First-principles data

| crystal | symmetry | case | functional | remark | result | experiment |
|---|---|---|---|---|---|---|
| Cu₂CdSnSe₃S | No. 8 | lithium incorporated on the cadmium sublattice, at the chemical potential limit most favorable to the defect | r2SCAN with HSE06 band edges | - | formation energy with Fermi level at valence band top (charge 0) 0.64 eV; formation energy with Fermi level at valence band top (charge -1) 0.68 eV | - |
| Ba3Cu2Zn | P4/mmm | - | DFT (r2SCAN) | - | energy of formation 0.0 eV per atom | - |
| Re4CN | P-6m2 | - | DFT (r2SCAN) | - | volume 11 Å³ per atom | - |
| α-calcium zinc phosphate | - | T = 600 K | DFT (r2SCAN) | - | lattice thermal conductivity 1.3 W/(m K); isotopically pure lattice thermal conductivity 1.3 W/(m K); lattice thermal conductivity in 100 nm grains 1.2 W/(m K); lattice thermal diffusivity 0.46 mm²/s; isochoric heat capacity 2.87 MJ/(m³ K); heat capacity weighted anharmonic linewidth percent of frequency 8.0 | - |
| Pd₃Cu | No. 44 | - | DFT (r2SCAN) | - | mean Bader charge (Pd) -0.09 e; mean Bader charge (Cu) 0.28 e | - |
| Hg₂(H₂S)(SH) | No. 1 | - | r2SCAN+rVV10 | - | daylight through a 10 nm film 76 %; width of hyperbolic range 1.56 eV; mean interband ε2 from 800 to 2500 nm 0.00 | - |
| Y4PdPt3 | Pmm2 | - | DFT (r2SCAN) | - | mean Bader basin volume (Y) 15.4 Å³; mean Bader basin volume (Pd) 27.2 Å³; mean Bader basin volume (Pt) 29.6 Å³ | - |
| Nb4Pd7Pt5 | Cm | - | DFT (r2SCAN) | - | computed band gap 0.0 eV | - |
| Hf2Ni2Cu2InAl | P-4m2 | - | DFT (r2SCAN) | - | wavelength (dip in reflectance) 470 nm; reflectance (dip in reflectance) 37 % | - |
| Cu2O(SeO3)2 | Pba2 | - | r2SCAN+rVV10 | - | electron mass within layers 1.1 m_e; electron density of states mass 2.0 m_e; effective density of conduction states at 300 K 7.3e+19 per cm³; distance to the next conduction band 0.23 eV; hole mass 9.7 m_e; hole mass within layers 8.7 m_e | - |
| ordered Mg₀.₅Hg₀.₅O | No. 166 | -1.2% [0001] uniaxial strain | rev-vdW-DF2 | - | computed smallest direct gap 2.408 eV | - |
| Pt2Cu3Zn3 | Pmmm | neutral Cu vacancy (next to 2 Cu, 4 Pt and 6 Zn), 32-atom cell, from the pure elements | SOGGA11 | doubtful: it includes the strain energy of another functional's geometry | defect formation energy 0.6 eV | - |
| CaIn₃Sn₂ | No. 65 | - | DFT (r2SCAN) | - | field gradient Vzz (Ca) 0.18 ×10²¹ V/m²; field gradient's asymmetry (Ca) 0.09; quadrupole coupling size (Ca) 0.173 MHz; highest NQR line (Ca) 0.037 MHz; field gradient Vzz (Sn) -2.03 ×10²¹ V/m²; field gradient's asymmetry (Sn) 0.36 | - |
| KTlMgBr4 | P21/m | - | hybrid DFT (HSE06) | - | computed band gap 5.0 eV | - |
| tetragonal BST50(110) [perovskite (100)]/tetragonal K₂MgH₄(001) | - | - | r2SCAN+rVV10 | - | work of separation 1.68 J/m²; shortest distance across 1.97 Å; interface dipole 2.17 eV | - |
| zinc-blende Si₀.₅Ge₀.₅ | No. 216 | - | HSE03 | - | computed widest gap near the Fermi level 1.048 eV; computed gap between filled and empty levels 1.048 eV | Si0.5Ge0.5 (alloy, amorphous): optical gap = 1.45 eV (film, hydrogenated a-Si,Ge:H, about 50 at.% Ge, glow discharge, Tauc plot) |
| CsKIn2O2 | Cm | - | DD-r2SCANH | - | computed band gap 1.9 eV | - |
| CsU₂(PO₄)₃ | No. 14 | - | r2SCAN+U | - | mean Bader charge (Cs) 0.92 e; mean Bader charge (U) 2.80 e; mean Bader charge (P) 3.89 e; mean Bader charge (O) -1.52 e | - |
| amorphous La53Hf47 oxide | - | - | r2SCAN+rVV10 | a learned potential made the glass | density 7.440 g/cm³; Young's modulus 98.545 GPa; mean coordination of the cations 6.459; mean bond length 2.314 Å; formation energy -3.749 eV/atom | - |
| Fe₃SnCd₂ | No. 123 | at the lattice parameters of Fe₃GaCd₂ | hybrid DFT (HSE06) | - | computed band gap 0.0 eV | - |
| Rh₇Al | No. 225 | - | DFT (r2SCAN) | - | interband ε2 (0.5 eV) 147; interband ε2 (0.75 eV) 63; interband ε2 (1 eV) 49; interband ε2 (1.25 eV) 47; interband ε2 (1.5 eV) 46; interband ε2 (2 eV) 23 | - |
| Sr₂IrNbO₆ | No. 12 | - | r2SCAN with spin–orbit coupling | The undoped crystal's own electrons and holes change the coefficient by 10 μV/K or more up to 10¹⁸ per cm³ at 900 K, and the second set's often at heavier doping and lower temperature too. Those values hang on the gap, and on giving electrons and holes the same relaxation time. r2SCAN usually makes a gap too narrow. HSE06 gives these bands a gap of 2.55 eV | undoped Seebeck coefficient (900 K) -620 μV/K | - |
| Mn₄RhS₈ | No. 12 | T = 300 K | DFT (r2SCAN) | - | frequency below which heat is carried in 100 nm grains (50%) 70 cm-1; frequency below which heat is carried in 100 nm grains (90%) 143 cm-1 | - |
| CBrN | No. 59 | P = 4 GPa | HSE06+D3 | - | computed smallest direct gap 6.261 eV | - |
| NiRuAs₄ | No. 10 | - | DFT (r2SCAN) | - | field gradient Vzz (Ni) 2.04 ×10²¹ V/m²; field gradient's asymmetry (Ni) 0.03; quadrupole coupling size (Ni) 8.01 MHz; highest NQR line (Ni) 4.00 MHz; field gradient Vzz (Ru) 13.4 ×10²¹ V/m²; field gradient's asymmetry (Ru) 0.67 | - |
| BaLa8Ir5 | C2/m | - | DFT (r2SCAN) | - | nearest neighbours (La–Ir) 2.83 Å; nearest neighbours (Ba–La) 4.28 Å | - |
| Ca3Au2Ge3 | Cmcm | - | DFT (r2SCAN) | - | energy of formation -0.8 eV per atom | - |
| Al₄SnO₇ | No. 31 | copper incorporated on the tin sublattice | the study of a defect (r2SCAN, against HSE06's band edges) | - | defect's formation energy in mid-gap, under the growth that favours it 2.01 eV | - |
| Sr₂PdAuIn₄ | No. 38 | - | DFT (r2SCAN) | - | elastic constant (C11) 83.1 GPa; elastic constant (C12) 52.4 GPa; elastic constant (C13) 24.9 GPa; elastic constant (C22) 102 GPa; elastic constant (C23) 41.5 GPa; elastic constant (C33) 66.0 GPa | - |
| KTaO3 | Pm-3m | - | DFT (r2SCAN) | - | bulk modulus 209 GPa | bulk modulus = 230 GPa |
| CuZrF₆ (copper(II) hexafluorozirconate) | No. 2 | - | DFT (r2SCAN) | - | mean phonon frequency (Cu) 213 cm-1; mean phonon frequency (Zr) 236 cm-1; mean phonon frequency (F) 277 cm-1 | - |
| Te₇S₂ | No. 5 | - | r2SCAN+rVV10 | - | volume 32 Å³ per atom | - |